DFT results

## orthorhombic PdNa3 (Pnma)
DFT (r2SCAN) results
width of the hyperbolic range of photon energy: 0.00 eV
chroma C*: 2
lightness L*: 84
redness a*: -1
yellowness b*: 2
least plasma energy over polarisations: 3.73 eV

## monoclinic ZnCu2GeTe3S (Cm)
r2SCAN+rVV10 results
width of the hyperbolic range of photon energy: 0.00 eV
chroma C*: 4
lightness L*: 62
redness a*: -1
yellowness b*: -4
share of sunlight that a flat surface absorbs: 67 %

## rhombohedral Ga3Te (R-3m)
r2SCAN+rVV10 results
width of the hyperbolic range of photon energy: 0.00 eV
chroma C*: 2
lightness L*: 90
redness a*: 2
yellowness b*: 0.0
least plasma energy over polarisations: 7.25 eV